First-principles data

tetragonal Sc3Ir2In (P4/mmm, #123)
functional: r²SCAN
nearest neighbours (Sc–Ir): 2.76 Å
nearest neighbours (In–In): 3.14 Å